Simulation summary

compound, space group, theory, result
Pb6S5Se, "C2/m, No. 12", PBEsol, unit cell volume (Z = 2) 629.6 Å³
hcp Ba, "P63/mmc, No. 194", PBEsol, unit cell volume (2 atoms) 116.7 Å³